Crystal; Symmetry; Theory; Plasma frequency [eV]; Rms Fermi velocity [×10⁵ m/s]; Resistivity times mean free path [×10⁻¹⁶ Ω m²]; Lowest plasma frequency [eV]; Highest plasma frequency [eV]; Resistivity times mean free path along best axis [×10⁻¹⁶ Ω m²]
Pt₃IrZr₂Si₄; P4̄m2, no. 115; r2SCAN; 2.53; 4.89; 39.1; 1.89; 2.79; 31.6
CuCrSrAs₂; I4̄m2, no. 119; r2SCAN; 2.99; 4.35; 25.3; 2.51; 3.20; 21.2
Ga₂Cu₃Ti₃; Pmmm, no. 47; r2SCAN; 3.74; 3.96; 14.7; 3.38; 4.11; 13.0
IrMoNb₁₄; P4/mmm, no. 123; r2SCAN; 6.59; 5.54; 6.87; 6.48; 6.64; 6.72
Sc₈As₃PTe₄; R3̄m, no. 166; r2SCAN; 3.44; 4.66; 20.3; 2.30; 3.88; 16.0
Ga₉Rh₂; Pc, no. 7; r2SCAN; 2.97; 5.01; 30.8; 2.47; 3.33; 25.9
Ag2ZnAl; P4/mmm; r2SCAN; 8.03; 15.0; 11.6; 8.02; 8.05; 11.6
MnScSb₂; P4/nmm, no. 129; r2SCAN; 3.49; 6.50; 31.1; 1.02; 4.21; 21.8